Simulation summary

| Crystal | Symmetry | Functional | Density of states at the Fermi energy [per eV per atom] |
|---|---|---|---|
| Bi1 Cu1 Ni1 | P4/nmm, #129 | DFT (r2SCAN) | 0.59 |
| Al1 Ga1 Pd2 Sr1 | P4/nmm, #129 | DFT (r2SCAN) | 0.46 |
| Pt3 Sr3 Zn1 | Cmcm, #63 | DFT (r2SCAN) | 0.40 |
| Ba4 Bi3 In1 O12 | Im-3m, #229 | DFT (r2SCAN) | 0.084 |
| Ge1 Pd1 Y2 | Amm2, #38 | DFT (r2SCAN) | 0.40 |
| Ca2 La1 Sn1 | P4/mmm, #123 | DFT (r2SCAN) | 0.54 |
| Au2 Ca4 Rh1 | R-3m, #166 | DFT (r2SCAN) | 0.39 |
| Nb1 Zn1 Zr2 | P4/mmm, #123 | DFT (r2SCAN) | 1.07 |
| Zr4CoC2 | Cmcm | DFT (r2SCAN) | 0.41 |
| Pt12 Sn3 Ti1 | P4/mmm, #123 | DFT (r2SCAN) | 0.30 |
| Fe1 V3 | P4/mmm, #123 | DFT (r2SCAN) | 0.65 |
| Ag6 In1 Zn2 | C2/c, #15 | DFT (r2SCAN) | 0.25 |
| Ti8FeAg3 | P4/mmm | DFT (r2SCAN) | 0.52 |
| Al1 Ca4 N1 | Cmcm, #63 | r2SCAN+rVV10 | 0.36 |
| Ni2IrSe6 | C2/m | r2SCAN+rVV10 | 0.25 |
| Au4 Bi2 In1 Sn1 | Imma, #74 | DFT (r2SCAN) | 0.42 |
| Nb7Fe6B8 | P6/m | DFT (r2SCAN) | 0.31 |
| Mg6Zn6In | Immm | DFT (r2SCAN) | 0.38 |
| 9R lithium | - | DFT (r2SCAN) | 0.46 |
| TiVC2 | P63/mmc | DFT (r2SCAN) | 0.48 |
| Nb1 Ni2 Pt2 | C2/c, #15 | DFT (r2SCAN) | 0.83 |
| Al6 Ga12 Mo1 | R-3, #148 | DFT (r2SCAN) | 0.35 |
| Pd5 Si1 Zr1 | P4/mmm, #123 | DFT (r2SCAN) | 0.25 |
| Ag3 Zn2 | Fdd2, #43 | DFT (r2SCAN) | 0.21 |
| Al1 Pd6 Zr1 | P4/mmm, #123 | DFT (r2SCAN) | 0.28 |
| TaSiAs | P4/nmm | DFT (r2SCAN) | 0.24 |
| Al1 C2 Ga1 Mn4 | P-6m2, #187 | DFT (r2SCAN) | 0.36 |
| Zr2TiC3 | P-3m1 | DFT (r2SCAN) | 0.13 |
| Ca1 S4 Y3 | Pmmm, #47 | DFT (r2SCAN) | 0.35 |
| zinc-blende gallium bismuthide | F-43m, #216 | r2SCAN+rVV10 | 0.051 |
| Ba2SrPd4Sb3 | P-4m2 | r2SCAN+rVV10 | 0.43 |
| Ca1 Hf2 Ir3 | P4/mmm, #123 | DFT (r2SCAN) | 0.42 |